Simulation summary

compound & symmetry & theory & remark & result \\
\hline
Ba$_{4}$NiRe$_{2}$O$_{12}$ & R$\bar{3}$m & r2SCAN+U & - & electron mass (in the ab plane) 1.8 m_e; electron mass (along c) 9.8 m_e \\
MnGaAl$_{3}$ & Imma & DFT (r2SCAN) & - & volume 15.8 Å³/atom \\
BaLaFeNbO$_{6}$ & Cm & DFT (r2SCAN) & - & calculated band gap 0.00 eV \\
ordered V$_{2}$Ga$_{2.5}$Al$_{0.5}$ & P4/m & DFT (r2SCAN) & - & mean Bader charge (V) 0.63 e; mean Bader charge (Ga) -0.66 e; mean Bader charge (Al) 0.77 e \\
ordered Ba$_{0.5}$Ca$_{0.5}$F$_{2}$ & Cmc2$_{1}$ & DFT-PBEsol & - & elastic Debye temperature 279.3 K \\
ZrNiP & P6$_{3}$/mmc & DFT (r2SCAN) & - & reflectance (450 nm) 39 %; reflectance (550 nm) 43 %; reflectance (633 nm) 44 %; reflectance (650 nm) 44 % \\
YCdIn & P6$_{3}$mc & DFT (r2SCAN) & - & unscreened plasma energy of free electrons 2.24 eV; least unscreened plasma energy over polarisations 1.51 eV; lowest plasmon 10.79 eV; plasmonic quality −ε1/ε2 at 633 nm 0.07; sunlight absorbed by an opaque piece 46 %; daylight through a 10 nm film 27 % \\
cubic ZrO$_{2}$ (111)/CoSi$_{2}$ (111) stack & - & r2SCAN+rVV10 & it rests on a soft mode; an idealized interface; this method failed its lab check & inverse interface capacitance with relaxed ions -0.5 m²/F; added equivalent oxide thickness with relaxed ions -0.2 Å \\